Computed values

film of hexagonal tungsten mononitride (10-10) on anti-Ruddlesden–Popper Ca₄Bi₂O(001) by r²SCAN+rVV10 (remark: this method failed a lab check: work of separation) => work of separation 1.05 J/m²
La₆IrZn₅ (space group Cmmm) by DFT-r2SCAN => resistivity times mean free path along worst axis 21.2 ×10⁻¹⁶ Ω m²
Ca₂PdH₄ (space group I4/mmm) by WC => volume 12 Å³ per atom
K2NaSb (space group P63/mmc) by r²SCAN+rVV10 => energy above hull 0.0 meV/atom, cohesive energy 2.02 eV/atom, density 2.51 g/cm³, formation energy with spin-orbit coupling -0.582 eV/atom
Fr₂RbCrF₆ (space group Fm-3m) by r²SCAN+U shifted to the HSE06 gap => onset of direct absorption at 10 per μm 8.55 eV, direct absorption at 589 nm 0.00 per μm, efficiency of an ideal solar cell 0.5 μm thick by direct absorption 0.0 %
Ra₂OsH₆ (space group Fm-3m), 189Os Mössbauer spectroscopy by DFT-r2SCAN => isomer shift against a source of ¹⁸⁹Ir (Os) 0.44 mm/s, quadrupole coupling (Os) 0.00 mm/s
BaAg₂GeS₄ (space group I-42m), conduction-band electrons by HSE06 with spin–orbit coupling => highest power factor over relaxation time (with a coefficient of at least 100 microvolt per K, 600 K) 5.6 ×10¹⁰ W/(m K² s), highest power factor over relaxation time (with a coefficient of at least 100 microvolt per K, 900 K) 11 ×10¹⁰ W/(m K² s)
Ag₂TiV₂Se₆ (space group C2/m) by DFT-r2SCAN => resistivity times mean free path along worst axis 243 ×10⁻¹⁶ Ω m², spin polarisation of current 59 %